Computed values

DFT-r2SCAN predicts that Mn$_3$Pt$_{12}$Si (P4/mmm) has a Fermi-level DOS projected onto Mn 3d orbitals (per eV per Mn atom) of 0.20, a Fermi-level DOS projected onto Pt 5d orbitals (per eV per Pt atom) of 0.76 and a Fermi-level DOS projected onto Si 3p orbitals (per eV per Si atom) of 0.12.
DFT-r2SCAN gives Y$_4$Ru$_3$Au (P4/mmm) a Fermi-level DOS projected onto Y 4d orbitals (per eV per Y atom) of 0.35, a Fermi-level DOS projected onto Ru 4d orbitals (per eV per Ru atom) of 0.43 and a Fermi-level DOS projected onto Au 5d orbitals (per eV per Au atom) of 0.095.
DFT-r2SCAN predicts that Ta5VW2 (I4/mmm) has a Fermi-level DOS projected onto Ta 5d orbitals (per eV per Ta atom) of 0.76, a Fermi-level DOS projected onto V 3d orbitals (per eV per V atom) of 1.07 and a Fermi-level DOS projected onto W 5d orbitals (per eV per W atom) of 0.88.
DFT-r2SCAN gives TiRu3P2 (Pmc21) a Fermi-level DOS projected onto Ti 3d orbitals (per eV per Ti atom) of 0.31, a Fermi-level DOS projected onto Ru 4d orbitals (per eV per Ru atom) of 0.38 and a Fermi-level DOS projected onto P 3p orbitals (per eV per P atom) of 0.047.
DFT-r2SCAN gives Ti6Nb2Mo (P-3m1) a Fermi-level DOS projected onto Ti 3d orbitals (per eV per Ti atom) of 1.15, a Fermi-level DOS projected onto Nb 4d orbitals (per eV per Nb atom) of 0.99 and a Fermi-level DOS projected onto Mo 4d orbitals (per eV per Mo atom) of 0.82.
r2SCAN+rVV10 gives Sr$_2$CaInN (P4/mmm) a Fermi-level DOS projected onto Sr 4d orbitals (per eV per Sr atom) of 0.35, a Fermi-level DOS projected onto Ca 3d orbitals (per eV per Ca atom) of 0.21, a Fermi-level DOS projected onto In 5s orbitals (per eV per In atom) of 0.012, a Fermi-level DOS projected onto In 5p orbitals (per eV per In atom) of 1.09 and a Fermi-level DOS projected onto N 2p orbitals (per eV per N atom) of 0.20.
DFT-r2SCAN gives Ni$_{12}$IrCu$_3$ (P4/mmm) a Fermi-level DOS projected onto Ni 3d orbitals (per eV per Ni atom) of 0.83, a Fermi-level DOS projected onto Ir 5d orbitals (per eV per Ir atom) of 0.76 and a Fermi-level DOS projected onto Cu 3d orbitals (per eV per Cu atom) of 0.21.
r2SCAN+rVV10 predicts that Sr$_6$P$_3$O (Cmc2$_1$) has a Fermi-level DOS projected onto Sr 4d orbitals (per eV per Sr atom) of 0.25, a Fermi-level DOS projected onto P 3p orbitals (per eV per P atom) of 0.084 and a Fermi-level DOS projected onto O 2p orbitals (per eV per O atom) of 0.029.
r2SCAN+U predicts that SrLaMnO$_4$ (I4mm) has a Fermi-level DOS projected onto Sr 4d orbitals (per eV per Sr atom) of 0.013, a Fermi-level DOS projected onto La 5d orbitals (per eV per La atom) of 0.018, a Fermi-level DOS projected onto La 4f orbitals (per eV per La atom) of 0.008, a Fermi-level DOS projected onto Mn 3d orbitals (per eV per Mn atom) of 0.43 and a Fermi-level DOS projected onto O 2p orbitals (per eV per O atom) of 0.12.
DFT-r2SCAN gives Sr$_3$RuN$_3$ (P6$_3$/m) a Fermi-level DOS projected onto Sr 4d orbitals (per eV per Sr atom) of 0.20, a Fermi-level DOS projected onto Ru 4d orbitals (per eV per Ru atom) of 0.27 and a Fermi-level DOS projected onto N 2p orbitals (per eV per N atom) of 0.085.
DFT-r2SCAN predicts that TiCuZn (P$\bar{6}$m2) has a Fermi-level DOS projected onto Ti 3d orbitals (per eV per Ti atom) of 1.13, a Fermi-level DOS projected onto Cu 3d orbitals (per eV per Cu atom) of 0.12 and a Fermi-level DOS projected onto Zn 3d orbitals (per eV per Zn atom) of 0.016.
DFT-r2SCAN gives HfZrTa$_4$ (F$\bar{4}$3m) a Fermi-level DOS projected onto Hf 5d orbitals (per eV per Hf atom) of 2.09, a Fermi-level DOS projected onto Zr 4d orbitals (per eV per Zr atom) of 2.02 and a Fermi-level DOS projected onto Ta 5d orbitals (per eV per Ta atom) of 1.43.